According to r2SCAN, Ti$_{3}$Ir$_{4}$Al$_{8}$ intermetallic (Fm$\bar{3}$m) has a magnetic moment of 0.00 μB per atom.
At the r2SCAN level, the lanthanum magnesium cobalt boride La$_{2}$MgCo$_{5}$B$_{2}$ (P4/mbm) shows a magnetic moment of 0.05 μB per atom.
At the r2SCAN level, Rh(BF4)F2 (P-1) shows a magnetic moment of 0.00 μB per atom.
According to r2SCAN, Sr$_{4}$AgSn$_{3}$ intermetallic (Pmm2) has a magnetic moment of 0.09 μB per atom.
At the r2SCAN+U level, the potassium cerium cobalt oxide K$_{2}$CeCoO$_{4}$ (I$\bar{4}$) shows a magnetic moment of 0.00 μB per atom.
At the r2SCAN level, Be$_{13}$Si$_{2}$P$_{6}$ (I$\bar{4}$3m) shows a magnetic moment of 0.00 μB per atom.
At the r2SCAN level, Pt$_{3}$Ni$_{2}$Al intermetallic (Cmmm) shows a magnetic moment of 0.36 μB per atom.
According to r2SCAN, the zirconium manganese ruthenium silicide Zr$_{2}$MnRu$_{5}$Si$_{2}$ (P4/mbm) has a magnetic moment of 0.00 μB per atom.
According to r2SCAN, the gallium aluminum nitride Ga$_{2}$AlN$_{3}$ (Imm2) has a magnetic moment of 0.00 μB per atom.
According to PBEsol, the tungsten vanadium oxide WV$_{3}$O$_{8}$ (Cmmm) (biaxially strained by -2% in the (001) plane) has a magnetic moment of 0.40 μB per atom.
According to r2SCAN+rVV10, the sodium cadmium tin sulfide Na$_{2}$CdSnS$_{4}$ (I$\bar{4}$) has a magnetic moment of 0.00 μB per atom.
According to r2SCAN, the barium nickel boride BaNi$_{2}$B$_{2}$ (Cmcm) has a magnetic moment of 0.00 μB per atom.
According to r2SCAN+U, YCuO3 (Pnma) has a magnetic moment of 0.00 μB per atom.
According to r2SCAN, Ag$_{2}$(O$_{2}$)F$_{3}$ (P$\bar{1}$) has a magnetic moment of 0.00 μB per atom.
At the r2SCAN level, the scandium magnesium carbide Sc$_{3}$MgC (Pm$\bar{3}$m) shows a magnetic moment of 0.19 μB per atom.
At the r2SCAN level, Sc$_{6}$FeCo intermetallic (I4/mmm) shows a magnetic moment of 0.39 μB per atom.
According to r2SCAN+U, Na$_{2}$Mn$_{2}$Fe(PO$_{4}$)$_{3}$ (C2) has a magnetic moment of 0.25 μB per atom.
At the MN15-L level, B2 FeAl (sheared by +4.5% between the [001] and [110] axes) shows a magnetic moment of 1.10 μB per atom.
According to r2SCAN, the hafnium iron nitride Hf$_{4}$FeN$_{2}$ (Cmcm) has a magnetic moment of 0.00 μB per atom.
According to r2SCAN+U, the cerium beryllium chromium oxide Ce$_{3}$Be$_{3}$Cr$_{2}$O$_{12}$ (Ia$\bar{3}$d) has a magnetic moment of 0.30 μB per atom.
According to r2SCAN, V$_{6}$Mn$_{7}$ intermetallic (R$\bar{3}$m) has a magnetic moment of 0.49 μB per atom.
At the r2SCAN+rVV10 level, 1T-VS$_{2}$ (remark: the magnetic order is undecided) shows a magnetic moment of 0.33 μB per atom.
According to TASK, the vanadium rhodium antimonide VRhSb (F$\bar{4}$3m) (at 2.5 GPa) has a magnetic moment of 0.41 μB per atom.
According to r2SCAN+rVV10, Pb2TeS (R-3m) has a magnetic moment of 0.00 μB per atom.
At the r2SCAN+rVV10 level, the zinc bismuth antimonide ZnBiSb (P1) shows a magnetic moment of 0.00 μB per atom.
According to HSE06, a two-dimensional crystal of VOCl (+2.4% in-plane biaxial strain) has a magnetic moment of 0.67 μB per atom.
According to r2SCAN, a thin (001)-oriented layer of Cr$_{2}$Rh$_{5}$ intermetallic (~10 Å slab cut parallel to {11-23} of the hexagonal parent structure, with Ir occupying the outermost Rh sites) (remark: doubtful) has a magnetic moment of 0.43 μB per atom.
According to r2SCAN, the silver palladium gallium fluoride AgPdGaF$_{6}$ (P4$_{2}$nm) has a magnetic moment of 0.00 μB per atom.
At the r2SCAN level, Cr$_{8}$Ru intermetallic (R$\bar{3}$) shows a magnetic moment of 0.00 μB per atom.
At the r2SCAN+U level, NaCu2SnF8 (Cmmm) shows a magnetic moment of 0.08 μB per atom.
According to LDA, the iron bismuth oxide FeBiO$_{4}$ (I4$_{1}$/a) (at 1.5 GPa) has a magnetic moment of 0.50 μB per atom.
According to r2SCAN+U, Sr$_{6}$BiFe(BO$_{3}$)$_{6}$ (R$\bar{3}$) has a magnetic moment of 0.16 μB per atom.